Computed values

Q: What does DFT (r2SCAN) give for trigonal Ba₃Bi₂InO₉ (P3̄m1)?
A: The mean Ba Bader volume is 23.5 Å^3, the mean Bi Bader volume is 12.9 Å^3, the mean In Bader volume is 11.1 Å^3 and the mean O Bader volume is 14.2 Å^3.

Q: What does DFT (r2SCAN) give for rhombohedral Zr₃InN (R3̄c)?
A: The mean Zr Bader volume is 16.7 Å^3, the mean In Bader volume is 29.1 Å^3 and the mean N Bader volume is 12.5 Å^3.

Q: What does DFT (r2SCAN) give for Zn2InCr3S8 (R-3m)?
A: The mean Zn Bader volume is 13.7 Å^3, the mean In Bader volume is 14.1 Å^3, the mean Cr Bader volume is 9.8 Å^3 and the mean S Bader volume is 24.0 Å^3.

Q: What does DFT (r2SCAN) give for monoclinic Rh₅B₂ (C2/c)?
A: The mean Rh Bader volume is 13.8 Å^3 and the mean B Bader volume is 6.4 Å^3.

Task: estimate the DFT (r2SCAN) result for monoclinic Sr₂ZnIn₃ (Cm).
Answer: mean Sr Bader volume 21.3 Å^3, mean Zn Bader volume 25.2 Å^3 and mean In Bader volume 33.6 Å^3

Task: estimate the DFT (r2SCAN) result for monoclinic Pt₂AgZn₆ (C2/m).
Answer: mean Pt Bader volume 20.4 Å^3, mean Ag Bader volume 15.8 Å^3 and mean Zn Bader volume 12.1 Å^3

Task: estimate the r2SCAN+rVV10 result for SrCaRhZn (R3m).
Answer: mean Sr Bader volume 29.9 Å^3, mean Ca Bader volume 29.4 Å^3, mean Rh Bader volume 36.8 Å^3 and mean Zn Bader volume 22.5 Å^3

Task: estimate the DFT (r2SCAN) result for orthorhombic MoPt₂GeSi₂ (Pmc2₁).
Answer: mean Mo Bader volume 14.7 Å^3, mean Pt Bader volume 19.1 Å^3, mean Ge Bader volume 13.4 Å^3 and mean Si Bader volume 12.2 Å^3

Task: estimate the DFT (r2SCAN) result for NdBe13 (Fm-3c).
Answer: mean Nd Bader volume 18.3 Å^3 and mean Be Bader volume 9.1 Å^3

Task: estimate the DFT (r2SCAN) result for cubic La₃Ni₆Zn₂ (Im3̄m).
Answer: mean La Bader volume 22.9 Å^3, mean Ni Bader volume 14.4 Å^3 and mean Zn Bader volume 15.7 Å^3

Task: estimate the DFT (r2SCAN) result for CrMnNi4Sn2 (R-3m).
Answer: mean Cr Bader volume 11.3 Å^3, mean Mn Bader volume 11.2 Å^3, mean Ni Bader volume 13.2 Å^3 and mean Sn Bader volume 16.9 Å^3

Q: What does DFT (r2SCAN) give for orthorhombic MgP₈N₁₄ (Cmcm)?
A: The mean Mg Bader volume is 5.6 Å^3, the mean P Bader volume is 3.4 Å^3 and the mean N Bader volume is 15.2 Å^3.

Task: estimate the DFT (r2SCAN) result for tetragonal Fe₂CoNiN (P4/mmm).
Answer: mean Fe Bader volume 10.5 Å^3, mean Co Bader volume 13.1 Å^3, mean Ni Bader volume 10.9 Å^3 and mean N Bader volume 7.9 Å^3

Q: What does r2SCAN+rVV10 give for monoclinic C₁₈H₁₄N₂ (C2/c)?
A: The mean C Bader volume is 10.7 Å^3, the mean H Bader volume is 6.4 Å^3 and the mean N Bader volume is 16.1 Å^3.

Task: estimate the r2SCAN+rVV10 result for monoclinic C₈H₉F₂N₃O₄ (P2₁).
Answer: mean C Bader volume 6.1 Å^3, mean H Bader volume 5.0 Å^3, mean O Bader volume 16.1 Å^3, mean N Bader volume 12.2 Å^3 and mean F Bader volume 14.5 Å^3

Task: estimate the DFT (r2SCAN) result for LaMg2 (P63/mmc).
Answer: mean La Bader volume 32.0 Å^3 and mean Mg Bader volume 26.5 Å^3